DFT-r2SCAN predicts that BaBPO5 (P3121) has a 50 K vibrational entropy of 12.0 J/(mol K), a 100 K vibrational entropy of 38.4 J/(mol K), a 200 K vibrational entropy of 88.8 J/(mol K), a 298 K vibrational entropy of 131.2 J/(mol K), a 600 K vibrational entropy of 234.4 J/(mol K) and a 1000 K vibrational entropy of 325.6 J/(mol K).
DFT-r2SCAN predicts that RhYSr3O6 (R-3c) has a constant-volume heat capacity at 50 K of 37 J/(mol K), a constant-volume heat capacity at 100 K of 106 J/(mol K), a constant-volume heat capacity at 200 K of 190 J/(mol K), a constant-volume heat capacity at 298 K of 228 J/(mol K), a constant-volume heat capacity at 600 K of 261 J/(mol K) and a constant-volume heat capacity at 1000 K of 270 J/(mol K).
PBEsol+DMFT predicts that Sn6Ru4Y(0 0 1) surface (I-42m) (4.9 Å thick) has a Sommerfeld coefficient γ of 51.01 mJ/(mol K²).
DFT-r2SCAN predicts that a-Cu-Si (34 at.% Si, balance Cu) (remark: a learned potential made the glass; some cells are partly ordered) has a N(EF) of 0.27 per eV per atom and an unrenormalised electronic heat capacity coefficient of 0.76 ×10⁻⁴ k_B/K per atom.
DFT-r2SCAN gives amorphous Ni50B40Ta10 (remark: a learned potential made the glass) a vibrational entropy S_vib at 300 K of 2.68 k_B per atom and a zero-point vibrational energy of 60.1 meV per atom.
DFT-r2SCAN predicts that Cu3Pt2Pd (P4/mmm) has an E_hull of 24 meV per atom, an atomization energy per atom of 4.66 eV/atom, a N(EF) of 0.65 per eV per atom, a band-structure Sommerfeld coefficient γ_band of 9.18 mJ/(mol K²), a mass per unit volume of 14.19 g/cm3 and a formation energy with SOC of -0.130 eV/atom.
DFT-r2SCAN gives Al2Si2O7 (C2/c) a constant-volume heat capacity at 50 K of 11 J/(mol K), a constant-volume heat capacity at 100 K of 45 J/(mol K), a constant-volume heat capacity at 200 K of 117 J/(mol K), a constant-volume heat capacity at 298 K of 165 J/(mol K), a constant-volume heat capacity at 600 K of 233 J/(mol K) and a constant-volume heat capacity at 1000 K of 257 J/(mol K).
DFT-r2SCAN gives AgBi2IrO8 (Cmmm) an E_hull of 66 meV per atom, an atomization energy per atom of 3.87 eV/atom, a N(EF) of 0.14 per eV per atom, a band-structure Sommerfeld coefficient γ_band of 4.0 mJ/(mol K²), a mass per unit volume of 8.82 g/cm3 and a formation energy with SOC of -0.690 eV/atom.